Computed values

r2SCAN with the gap of HSE06, with independent particles predicts that MgThSe$_{3}$ (Cmcm, #63) has a largest principal refractive index at 1310 nm of 2.87.